Calculated properties

With MACE-MPA-0 (machine-learned potential), we obtain for GeTiO4 (Cmmm) a volume of the conventional unit cell (Z = 2) of 122.5 Å³.
With MACE-MPA-0 (machine-learned potential), we obtain for AuPd4NiSn2 (Amm2) a unit-cell volume of 263.4 Å³ and a number of formula units Z of 2.
Calculations on Sc2PdCuAl4 (Amm2) with r2SCAN+SOC yield a unit cell volume (16 atoms) of 268.0 Å³ and a volume per atom of 16.75 Å³.
With DFT (PBE), we obtain for GdIrSn (P-62m) a cell volume V (9 atoms) of 196.1 Å³.
With r2SCAN meta-GGA, we obtain for Sr2CaSnTe4 (P2/m) a unit-cell volume (8 atoms) of 282.2 Å³.
Calculations on CrB-type HfAl with r2SCAN meta-GGA yield a volume of the unit cell of 150.1 Å³, a number of formula units Z of 4 and a volume per atom of 18.77 Å³.
With DFT (PBE), we obtain for LaBiSc2O6 (P3m1) a cell volume V (10 atoms) of 140.1 Å³ and a volume per atom of 14.01 Å³.
Calculations on TlAsH4 (C2) with DFT (PBEsol) yield a unit cell volume (Z = 2) of 178.7 Å³.